{"formula": "Al4NiRh", "sg": "P4/mmm, #123", "xc": "GGA-PBEsol", "unit-cell volume (Z = 1) [Å³]": 94.04}
{"formula": "AlGe3Ni4", "sg": "Im-3m, #229", "xc": "mBEEF", "unit cell volume (Z = 2) [Å³]": 192.8}
{"formula": "Al2Au9Ca", "sg": "I41/amd, #141", "xc": "r²SCAN", "unit cell volume (48 atoms) [Å³]": 891.4, "volume per atom [Å³]": 18.57}
{"formula": "Mn2NSiY", "sg": "Cmcm, #63", "xc": "r²SCAN", "volume of the conventional unit cell (20 atoms) [Å³]": 284.0}
{"formula": "HgMn4Te4", "sg": "I4/mmm", "xc": "HSE", "volume of the conventional unit cell [Å³]": 624.4, "number of atoms in the cell": 18, "volume per atom [Å³]": 34.69}
{"formula": "AsIn4PSb2", "sg": "P-4m2, #115", "xc": "PET-OMat-S (machine-learned potential)", "volume of the unit cell [Å³]": 257.3, "number of atoms in the cell": 8, "volume per atom [Å³]": 32.16}
{"formula": "Ti2Ir2SiGe", "sg": "Pmn21", "xc": "r2SCAN+rVV10", "unit cell volume [Å³]": 176.9, "number of formula units Z": 2}
{"formula": "Mo6O", "sg": "P-31m, #162", "xc": "CHGNet 0.3.0 (machine-learned potential)", "unit cell volume (7 atoms) [Å³]": 107.8}
{"formula": "Pb3(B3O7)(NO3)", "sg": "Pnma", "xc": "BEEF-vdW", "cell volume (Z = 4) [Å³]": 1005, "volume per atom [Å³]": 14.78}
{"formula": "NbMoV2O8", "sg": "Pmmm", "xc": "MACE-MPA-0 (machine-learned potential)", "volume of the unit cell [Å³]": 138.1, "number of formula units Z": 1}
{"formula": "AlB4P3Sb2", "sg": "Imm2, #44", "xc": "GGA-PBEsol", "unit cell volume [Å³]": 310.7, "number of atoms in the cell": 20, "volume per atom [Å³]": 15.54}
{"formula": "Cd5SSe2Te2", "sg": "R3m, #160", "xc": "HSE", "cell volume (hexagonal axes) [Å³]": 731.3, "number of formula units Z": 3}
{"formula": "Bi2S3Sb2", "sg": "R-3m, #166", "xc": "vdW-DF-C09", "unit cell volume (hexagonal axes) [Å³]": 567.0, "number of atoms in the cell": 21}
{"formula": "CoNi3Ru3", "sg": "Imm2, #44", "xc": "GGA-PBEsol", "unit cell volume (Z = 2) [Å³]": 164.6, "volume per atom [Å³]": 11.76}
{"formula": "BaO3Pt", "sg": "P63/mmc, #194", "xc": "HSE", "cell volume V [Å³]": 152.8, "number of atoms in the cell": 10, "volume per atom [Å³]": 15.28}
{"formula": "FeSi", "sg": "P21/c, #14", "xc": "r²SCAN", "unit cell volume (Z = 8) [Å³]": 173.4}
{"formula": "InN3ScY", "sg": "Cmmm, #65", "xc": "GGA-PBE", "unit cell volume [Å³]": 316.8, "number of formula units Z": 4, "volume per atom [Å³]": 13.20}
{"formula": "CN2Ta2V", "sg": "Amm2, #38", "xc": "LDA", "unit cell volume (Z = 2) [Å³]": 128.3, "volume per atom [Å³]": 10.69}
{"formula": "In2Nb", "sg": "P4/mmm, #123", "xc": "r²SCAN", "cell volume V (3 atoms) [Å³]": 64.86, "volume per atom [Å³]": 21.62}
{"formula": "CoFeTe2", "sg": "P-4m2, #115", "xc": "rev-vdW-DF2", "unit-cell volume [Å³]": 85.31, "number of formula units Z": 1}
{"formula": "Cl6Cs2PbSn", "sg": "P4/mmm, #123", "xc": "PET-OMat-S (machine-learned potential)", "volume of the unit cell [Å³]": 367.8, "number of formula units Z": 1}
{"formula": "C2SiTi", "sg": "P3m1, #156", "xc": "PET-OMat-S (machine-learned potential)", "volume of the conventional unit cell (4 atoms) [Å³]": 47.51, "volume per atom [Å³]": 11.88}
{"formula": "O8SnTi3", "sg": "Cmmm, #65", "xc": "GGA-PBEsol", "unit cell volume (24 atoms) [Å³]": 259.8}
{"formula": "Al2Ga2In3N7", "sg": "I-4m2, #119", "xc": "HSE", "conventional cell volume [Å³]": 355.1, "number of formula units Z": 2}
{"formula": "Bi4In5Sn2", "sg": "P2/m, #10", "xc": "GGA-PBEsol", "unit cell volume (11 atoms) [Å³]": 306.9}
{"formula": "CuF2O2V", "sg": "P21/c, #14", "xc": "PBE+U", "cell volume [Å³]": 262.8, "number of atoms in the cell": 24}
{"formula": "Hf4MnBi2", "sg": "I4/mcm", "xc": "r²SCAN", "cell volume V [Å³]": 644.3, "number of formula units Z": 4, "volume per atom [Å³]": 23.01}
{"formula": "hcp Al", "xc": "GGA-PBEsol", "unit cell volume [Å³]": 32.65, "number of atoms in the cell": 2}
{"formula": "Se4Y3", "sg": "C2/m, #12", "xc": "r2SCAN+rVV10", "unit cell volume (56 atoms) [Å³]": 1487}
{"formula": "Bi3PdZr2", "sg": "P-4m2, #115", "xc": "PET-OMat-S (machine-learned potential)", "conventional cell volume (6 atoms) [Å³]": 147.3, "volume per atom [Å³]": 24.55}
{"formula": "Br6TcTl", "sg": "C2/m, #12", "xc": "r2SCAN+rVV10", "cell volume V (16 atoms) [Å³]": 483.2}
{"formula": "MnRh4Ti5", "sg": "P4/mmm, #123", "xc": "r2SCAN+rVV10", "volume of the unit cell (Z = 1) [Å³]": 142.4, "volume per atom [Å³]": 14.24}